r2SCAN + spin-orbit coupling gives holes in Ba2Ca3Bi4 (P21/c) (remark: The undoped crystal's own electrons and holes change the coefficient by 10 μV/K or more up to 10¹⁸ per cm³ at 300 K, up to 10¹⁹ at 600 K and up to 10²⁰ at 900 K, and the second set's often at heavier doping and lower temperature too. Those values hang on the gap, and on giving electrons and holes the same relaxation time. r2SCAN usually makes a gap too narrow. HSE06 gives these bands a gap of 0.31 eV) a highest power factor over relaxation time (300 K) of 6.2 ×10¹⁰ W/(m K² s), a highest power factor over relaxation time (600 K) of 11 ×10¹⁰ W/(m K² s) and a highest power factor over relaxation time (900 K) of 12 ×10¹⁰ W/(m K² s).